First-principles data

At the r2SCAN + spin-orbit coupling level, rhombohedral Bi2Te3 [R-3m] (remark: The undoped crystal's own electrons and holes change the coefficient by 10 μV/K or more up to 10¹⁹ per cm³ at 300 K, up to 10²⁰ at 600 K and up to 10²⁰ at 900 K, and the second set's often at heavier doping and lower temperature too. Those values hang on the gap, and on giving electrons and holes the same relaxation time. r2SCAN usually makes a gap too narrow. HSE06 gives these bands a gap of 0.09 eV) shows an undoped electrical conductivity over relaxation time at room temperature of 0.68 ×10¹⁸ per Ω m s, an undoped electrical conductivity over relaxation time at 600 K of 3.6 ×10¹⁸ per Ω m s and an undoped electrical conductivity over relaxation time at 900 K of 7.7 ×10¹⁸ per Ω m s.